First-principles data

Task: estimate the PET-MAD-S 1.6 (machine-learned potential) result for Cs5CuSbAs (R3m).
Answer: lowest zone-center optical phonon frequency (negative if imaginary) 31.91 cm⁻¹

Task: estimate the rev-vdW-DF2 result for B11 TiAu (P4/nmm, tetragonal) (uniaxial strain ∥ [001]: +2.4%, transverse dimensions constant).
Answer: lowest zone-center optical phonon frequency (negative if imaginary) 97.81 cm⁻¹

Q: What does MACE-MPA-0 (machine-learned potential) give for Ga₅Al₂SbAs₆ (R3m, rhombohedral) (under uniaxial strain of +3% in the [11-20] direction)?
A: The lowest zone-center optical phonon frequency (negative if imaginary) is 28.90 cm⁻¹.

Task: estimate the PBEsol result for TiRh₇ (Fm-3m, cubic) ((001)-plane biaxial strain: +3%).
Answer: lowest zone-center optical phonon frequency (negative if imaginary) 99.70 cm⁻¹

Task: estimate the r2SCAN result for Mg₂CdZnSe₄ (P-4m2, tetragonal) ((110)-plane biaxial strain: +1%).
Answer: lowest zone-center optical phonon frequency (negative if imaginary) 43.30 cm⁻¹, ε_∞ (isotropic average) 5.215 and directionally averaged long-wavelength refractive index 2.284

Task: estimate the MACE-MPA-0 (machine-learned potential) result for Pd₂CuZn₅ (I4/mmm, tetragonal).
Answer: lowest zone-center optical phonon frequency (negative if imaginary) 55.75 cm⁻¹

Q: What does PBEsol give for indium niobate (Cmcm, orthorhombic)?
A: The lowest zone-center optical phonon frequency (negative if imaginary) is 104.5 cm⁻¹, the directionally averaged lattice thermal conductivity κ_L at 300 K is 8.924 W m-1 K-1 and the average κ_L at 300 K (isotopically pure) is 8.931 W m-1 K-1.

Q: What does PBEsol give for Ru₃CuSi₂ (P4/mmm, tetragonal)?
A: The lowest zone-center optical phonon frequency (negative if imaginary) is 68.73 cm⁻¹.

Q: What does r2SCAN give for Hg₃CdSe₂Te₂ (Pmm2, orthorhombic)?
A: The lowest zone-center optical phonon frequency (negative if imaginary) is 16.06 cm⁻¹.

Q: What does r2SCAN give for AgNaSn2Cl6 (R3)?
A: The lowest zone-center optical phonon frequency (negative if imaginary) is 39.40 cm⁻¹.

Task: estimate the HSE06 result for PdCu₄Sb (F-43m, cubic).
Answer: lowest zone-center optical phonon frequency (negative if imaginary) 36.17 cm⁻¹

Task: estimate the HSE06 result for TiIr₂ (Cmmm, orthorhombic).
Answer: lowest zone-center optical phonon frequency (negative if imaginary) 87.12 cm⁻¹

Q: What does SevenNet-0+D3(BJ) (machine-learned potential) give for SeO2 (P42/mbc) (+0.75% shear strain between [110] and [001])?
A: The lowest zone-center optical phonon frequency (negative if imaginary) is 30.00 cm⁻¹.

Task: estimate the LDA result for Ga₂Se₂Te (I4₁md, tetragonal) ((110)-plane biaxial strain: -4.5%).
Answer: lowest zone-center optical phonon frequency (negative if imaginary) 41.27 cm⁻¹

Q: What does vdW-DF2 give for MoMn₂Al (Fm-3m, cubic) ((001)-plane biaxial strain: -4.5%)?
A: The lowest zone-center optical phonon frequency (negative if imaginary) is 177.7 cm⁻¹.

Task: estimate the PET-MAD-S 1.6 (machine-learned potential) result for TaRu5Si4 (P4/mmm).
Answer: lowest zone-center optical phonon frequency (negative if imaginary) 55.83 cm⁻¹

Task: estimate the HSE06 result for K2SnSTe2 (P3m1).
Answer: lowest zone-center optical phonon frequency (negative if imaginary) 34.91 cm⁻¹

Task: estimate the PET-MAD-S 1.6 (machine-learned potential) result for Sn₅C₃Si₂ (Cm, monoclinic).
Answer: lowest zone-center optical phonon frequency (negative if imaginary) 64.53 cm⁻¹

Q: What does HSEsol give for BTaO₄ (F-43m, cubic)?
A: The lowest zone-center optical phonon frequency (negative if imaginary) is 44.59 cm⁻¹.

Task: estimate the PBEsol result for MgTaRh₂ (Fm-3m, cubic).
Answer: lowest zone-center optical phonon frequency (negative if imaginary) 156.5 cm⁻¹

Task: estimate the HSE12 result for BaAu₂Ga₂ (I4/mmm, tetragonal) (under uniaxial strain of +2.25% in the [001] direction).
Answer: lowest zone-center optical phonon frequency (negative if imaginary) 54.03 cm⁻¹

Task: estimate the PET-OMat-S (machine-learned potential) result for La4Ag2PbGa (R-3m).
Answer: lowest zone-center optical phonon frequency (negative if imaginary) 33.80 cm⁻¹

Task: estimate the SG4 result for SrCaNBr (P-3m1, trigonal).
Answer: lowest zone-center optical phonon frequency (negative if imaginary) 51.61 cm⁻¹, ε_∞ (isotropic average) 5.178, directionally averaged long-wavelength refractive index 2.276 and refractive index difference n_e − n_o -0.038

Task: estimate the r2SCAN result for ordered InAs₀.₈Sb₀.₂ (I-4m2, tetragonal) (uniaxial strain ∥ [001]: +2.4%, transverse dimensions constant).
Answer: lowest zone-center optical phonon frequency (negative if imaginary) 38.60 cm⁻¹